Simulation summary

## Ta4NiAl11 intermetallic (C222, no. 21)
EAM (force field) results
remark: doubtful: it relaxed to a cell whose proportions differ from the given one's by over 8%
volume of the conventional unit cell: 560.9 Å³
number of formula units Z: 2

## cesium iron titanium oxide CsFeTi2O6 (C2/c, no. 15)
r2SCAN+U results
volume of the conventional unit cell: 666.8 Å³
number of formula units Z: 4

## cadmium zinc oxide CdZn2O3 (Cm, no. 8)
PBE+D3 results
volume of the conventional unit cell: 326.0 Å³
number of formula units Z: 4

## SiH2F2 (P4_12_12, no. 92)
r2SCAN+D4 results
volume of the conventional unit cell: 273.6 Å³
number of atoms in the cell: 20
volume per atom: 13.68 Å³

## AlGaO3 (Cm)
SevenNet-l3i5 (machine-learned potential) results
volume of the conventional unit cell: 205.9 Å³
number of atoms in the cell: 20
volume per atom: 10.30 Å³

## cesium rubidium sulfide CsRbS (P4_2/mmc, no. 131)
AM05 results
volume of the conventional unit cell (6 atoms): 251.6 Å³

## Y5Ag2Bi intermetallic (I4/mcm, no. 140)
r2SCAN results
volume of the conventional unit cell: 879.4 Å³
number of atoms in the cell: 32
volume per atom: 27.48 Å³

## cesium manganese iron arsenide Cs3Mn2Fe4As6 (Immm, no. 71)
r2SCAN results
volume of the conventional unit cell: 756.9 Å³
number of formula units Z: 2